First-principles data

We ran PBEsol on Pb₃HfTi₂O₉ (Pm) and found that its unit cell volume (Z = 1) is 194.9 Å³.
When BaPbHf₂O₆ (P4/mmm) is calculated with PBE, the unit cell volume (10 atoms) is 145.3 Å³.
When Al₈P₇As (Cm) is calculated with GFN1-xTB (tight binding), the unit cell volume (32 atoms) is 686.3 Å³.
We ran r2SCAN on Y₄Zr₃O₁₂ (P1̄) and found that its unit cell volume is 251.9 Å³ and its number of atoms in the cell is 19.